Crystal	Symmetry	System	Method	Result
Li2SrGeSe4	I-42m	-	r²SCAN shifted to the HSE06 gap	computed absorption onset energy minus bandgap 1.11 eV; E_onset (direct absorption, α = 10/μm) 3.78 eV; α at 589 nm (direct transitions only) 0.00 per μm; ideal PCE at 0.5 μm absorber thickness (direct transitions only) 2.6 %
CeCu2Zn3	P6/mmm	-	r²SCAN	per-atom electron population of the occupied Zn(3d) states 10; mean energy of the filled zinc 3d states measured from the Fermi level -7.40 eV
PbC₄O₄	I4₁/amd, #141	-	r²SCAN	shear elastic modulus 11.8 GPa; elastic modulus (E) 33.2 GPa; ν 0.40; volumetric mass density 3.78 g/cm3; K 51.3 GPa; A^U 24
titanium tantalum oxide TiTa₃O₆	R3̄, #148	-	r²SCAN+U	⟨q_Bader⟩(Ti) 2.33 e; ⟨q_Bader⟩(Ta) 1.81 e; ⟨q_Bader⟩(O) -1.29 e
HgSO₄·H₂O	Pna2₁, #33	-	r²SCAN+rVV10	ΔH_f -1.2 eV per atom
SiAsH	P3m1, #156	-	rev-vdW-DF2	average volume per atom 20 Å^3/atom
4H-SiC	P6₃mc, #186	F–Ga defect pair (FC–GaSi)	r²SCAN	E_bind (> 0 is attractive) for F_C (q = +3) + Ga_Si (q = -1) -> (F_C-Ga_Si) (q = +2) 2.27 eV; E_bind (> 0 is attractive) for F_C (q = +1) + Ga_Si (q = -1) -> (F_C-Ga_Si) (q = 0) 1.33 eV
Y₂O₂(O₂)	P31m, #157	-	r²SCAN	volumetric mass density 5.16 g/cm3; decomposition energy ΔE_d (compound minus competing phases) 38 meV per atom; E_coh per atom 6.46 eV per atom